Formula; Symmetry; System; Method; n-type PF_max (300 K, τ = 10 fs) [μW/(cm K²)]; (S²σ)_max for hole doping (CRTA, τ = 10 fs, T = 300 K) [μW/(cm K²)]
YCuTe₂; P6₃mc; temperature: 300, doping: 20; a relaxation time of 10 fs in r²SCAN with spin-orbit coupling; 20.0; 4.3